Simulation summary

When a phosphorus dopant on a nitrogen site adjacent to a lithium dopant on a gallium site in hexagonal gallium(III) nitride is calculated with HSE06 (remark: Li_Ga–P_N can rearrange into a lower defect), the transition level above valence band (-1/-2) is 1.94 eV and the transition level below conduction band (-1/-2) is 1.26 eV.
We ran r2SCAN with HSE06 band edges on Al on C's site in Sc4C3 in I-43d and found that its transition level above valence band (0/-1) is 0.11 eV and its transition level below conduction band (0/-1) is 0.90 eV.
When erbium on the zinc site in ZnErCsSe3 in Cmcm, No. 63 is calculated with HSE06 (remark: further charges may be stable; 4f levels left out), the transition level above valence band (+1/0) is 2.58 eV and the transition level below conduction band (+1/0) is 0.47 eV.
We ran HSE06 on indium on the silicon site in thortveitite-type indium disilicate (remark: further charges may be stable) and found that its transition level above valence band (0/-1) is 1.32 eV and its transition level below conduction band (0/-1) is 3.40 eV.